{"compound": "VNi", "space_group": "Pm-3m", "method": "MS-B86bl", "remark": "doubtful", "cell volume (2 atoms) [Å³]": 24.80}
{"compound": "WPdTe3Se", "space_group": "P3m1", "method": "PET-OMAD-S (machine-learned potential)", "unit cell volume [Å³]": 140.3, "number of formula units Z": 1, "volume per atom [Å³]": 23.38}
{"compound": "Tl2PtCl6", "space_group": "Fm-3m", "method": "r2SCAN", "conventional cell volume (36 atoms) [Å³]": 954.4, "volume per atom [Å³]": 26.51}
{"compound": "Ga3AlIn2Sb3As3", "space_group": "P1", "method": "PBEsol", "cell volume V [Å³]": 329.9, "number of formula units Z": 1}